First-principles data

Q: What does HSE06 give for a C interstitial adjacent to a N interstitial in Si?
A: The binding energy of the complex (Fermi level at the valence band maximum, > 0 is attractive) is 2.57 eV, the binding energy of the complex (Fermi level in the middle of the gap, > 0 is attractive) is 3.40 eV, the binding energy of the complex (Fermi level at the conduction band minimum, > 0 is attractive) is 3.27 eV and the binding energy of the complex (neutral pair from neutral constituents, > 0 is attractive) is 3.40 eV.

Q: What does PBE0 give for an Al dopant on a Hf site adjacent to a F dopant on an O site in orthorhombic HfO2 (hafnium oxide) (Pca21, no. 29)?
A: The binding energy of the complex ((Al_Hf-F_O)• from Al_Hf× + F_O•, > 0 is attractive) is 0.23 eV, the binding energy of the complex ((Al_Hf-F_O)× from Al_Hf′ + F_O•, > 0 is attractive) is 0.59 eV and the binding energy of the complex ((Al_Hf-F_O)′′ from Al_Hf′ + F_O′, > 0 is attractive) is 0.49 eV.

Task: estimate the HSE06 result for an In dopant on a Ga site adjacent to interstitial N in GaN (gallium nitride).
Answer: binding energy of the complex ((In_Ga-N_i)•• from In_Ga× + N_i••, > 0 is attractive) -0.15 eV, binding energy of the complex ((In_Ga-N_i)• from In_Ga× + N_i•, > 0 is attractive) -0.24 eV and binding energy of the complex ((In_Ga-N_i)× from In_Ga× + N_i×, > 0 is attractive) -0.22 eV

Q: What does HSE06 give for an Al dopant on a Hf site adjacent to a La dopant on a Hf site in HfZrO4 (hafnium zirconium oxide) (Pc, no. 7) (ordered alloy structure)?
A: The binding energy of the complex ((Al_Hf-La_Hf)′′ from Al_Hf′ + La_Hf′, > 0 is attractive) is 0.18 eV.

Q: What does PBE0 give for a F dopant on an O site adjacent to a F interstitial in α-quartz SiO2 (P3221, no. 154) (remark: F_i can rearrange into a lower defect)?
A: The binding energy of the complex ((F_O-F_i)× from F_O• + F_i′, > 0 is attractive) is 3.17 eV and the binding energy of the complex ((F_O-F_i)′′ from F_O′ + F_i′, > 0 is attractive) is -0.61 eV.

Task: estimate the HSE06 result for a N dopant on an O site adjacent to a Sc dopant on a Zr site in m-ZrO2 (remark: N_O–Sc_Zr(0) is lower with its parts further apart).
Answer: binding energy of the complex (neutral pair from neutral constituents, > 0 is attractive) 1.76 eV

Task: estimate the r2SCAN result for a Sn dopant on an In site adjacent to an In vacancy in bixbyite In2O3 (Ia-3, no. 206) (remark: the host may rearrange around Sn_In–v_In(+2); the host may rearrange around v_In(+1)).
Answer: binding energy of the complex ((Sn_In-V_In)•• from Sn_In• + V_In•, > 0 is attractive) 0.09 eV

Task: estimate the HSE06 result for a Li dopant on a Ga site adjacent to a Zr dopant on a Ga site in monoclinic Ga2O3.
Answer: binding energy of the complex (Fermi level at the host's own trapped hole's level, > 0 is attractive) -0.17 eV, binding energy of the complex (Fermi level in the middle of the gap, > 0 is attractive) 1.19 eV, binding energy of the complex (Fermi level at the conduction band minimum, > 0 is attractive) 1.19 eV and binding energy of the complex (neutral pair from neutral constituents, > 0 is attractive) 3.61 eV